[r²SCAN] Zr5Sn3B [P63/mcm]: E_hull = 0.0 meV/atom, E_coh = 5.68 eV/atom, N(EF) = 0.54 per eV per atom, Sommerfeld constant without mass enhancement = 11.43 mJ/(mol K²), crystal density = 7.40 g cm⁻³, SOC-corrected formation energy = -0.743 eV/atom
[r²SCAN] BaRuO₄ [P2₁/c]: 50 K vibrational entropy = 24.6 J/(mol K), 100 K vibrational entropy = 64.2 J/(mol K), 200 K vibrational entropy = 126.6 J/(mol K), 298 K vibrational entropy = 171.6 J/(mol K), 600 K vibrational entropy = 262.8 J/(mol K), 1000 K vibrational entropy = 336.0 J/(mol K)
[PBEsol+DMFT] Pd₇Ir [Fm3̄m]: linear specific heat coefficient γ = 20.144 mJ/(mol K²)
[r²SCAN] iridium disulfide (IrS₂) [C2/m]: E_hull = 49 meV/atom, E_coh = 4.82 eV/atom, N(EF) = 0.35 per eV per atom, Sommerfeld constant without mass enhancement = 2.49 mJ/(mol K²), crystal density = 8.52 g cm⁻³, SOC-corrected formation energy = -0.470 eV/atom [expt.: IrS2 (Pnma): cohesive energy = 4.77 eV per atom, density = 8.43 g/cm³ (300 K), formation enthalpy = -33 kcal/mol (298 K)]